Calculated properties

Compound	Symmetry	System	Method	Change in net magnetisation [μB]
triclinic CoBaP2O7	P-1	neutral cobalt-site vacancy, Co-rich	r2SCAN+U	3
rhombohedral ordered Mg0.5Hg0.5S	R3m	neutral magnesium-site vacancy, Mg-rich	DFT (r2SCAN)	0.0
tetragonal ordered ZnSn0.5Ge0.5N2	I-4	neutral germanium-site vacancy, Ge-rich	DFT (r2SCAN)	0.0
melilite-type strontium magnesium disilicate	-	neutral silicon-site vacancy, Si-rich	DFT (r2SCAN)	0.0
tetragonal ordered MgSn0.5Si0.5N2	I-42m	neutral silicon-site vacancy, Si-rich	DFT (r2SCAN)	0.0
monoclinic chromium(II,III) fluoride	C2/c	neutral chromium-site vacancy, site 4c at 0.25 0.25 0, Cr-rich	r2SCAN+U	6
monoclinic tungsten trioxide	P21/c	neutral tungsten-site vacancy, site 4e at 0.47 0.53 0.72, W-rich	DFT (r2SCAN)	0.0
Ca2V2O7	P-1	neutral Ca vacancy, site 2i at 0.24 0.84 0.83, Ca-rich	DFT (r2SCAN)	0.0
orthorhombic calcium gallate	Pna21	neutral calcium-site vacancy, site 4a at 0.18 0.49 0.05, Ca-rich	DFT (r2SCAN)	0.0